Computed values

YPd2Cu3 (P6/mmm) was studied in r2SCAN, where its nearest-neighbour Cu–Cu distance equals 2.53 angstrom, its dNN(Pd–Cu) equals 2.59 angstrom and its dNN(Y–Pd) equals 2.92 angstrom.

Within r2SCAN, La2MnIr4Ge3 (P-4m2) is found to have a dNN(Ir–Ge) of 2.50 angstrom, a dNN(Mn–Ir) of 2.53 angstrom and a dNN(La–Ir) of 3.23 angstrom.